* HoCu2Ge2 (I4/mmm): r2SCAN abs. cross section per particle volume (small sphere in water, 400–700 nm) 16 μm²/μm³, abs. cross section per particle volume (small sphere in water, 700–1350 nm) 5.4 μm²/μm³
* orthorhombic ZnC4N6 (Pnma), p-type carriers: r2SCAN + spin-orbit coupling (remark: The holes are so heavy that they may hop rather than move in bands, which the calculation assumes) Seebeck coefficient S at T = 900 K and doping concentration 1e+18 cm⁻³ 867 μV K⁻¹, Seebeck coefficient S at T = 900 K and doping concentration 1e+19 cm⁻³ 669 μV K⁻¹, Seebeck coefficient S at T = 900 K and doping concentration 1e+20 cm⁻³ 470 μV K⁻¹, Seebeck coefficient S at T = 900 K and doping concentration 1e+21 cm⁻³ 271 μV K⁻¹
* SmY3O6 (Ia-3): r2SCAN (remark: 4f moments left out) magnetic moment per atom 0.00 μB/atom
* olivine-type LiScSiO4: r2SCAN electron Fröhlich coupling constant 5.51, average longitudinal optical (LO) phonon energy 81 meV
* tetragonal CuAu2TaTe4 (P-42m), temperature: 600, bands: hse06, carriers: holes, doping: 19: r2SCAN's bands fitted to HSE06's (with spin-orbit coupling) input bandgap (HSE06+SOC) 1.47 eV
* SrCa3O4 (Pm-3m): r2SCAN formation enthalpy -3.11 eV atom⁻¹
* tetragonal Rb2CoF4 (I4/mmm): r2SCAN unit cell dimension a 4.130 Å, cell length c 13.62 Å, density 4.372 g/cm3, mean nearest-neighbor separation 2.256 Å, shortest Rb–X distance (X in the first shell) 2.825 Å, longest center-to-vertex distance in the Rb coordination polyhedron 2.920 Å [expt.: a = 4.135, c = 13.67 Å (K2NiF4 type)]
* orthorhombic Y4SnSe2S (Imma): r2SCAN+rVV10 worst-axis ρ0λ 29.4 ×10⁻¹⁶ Ω m²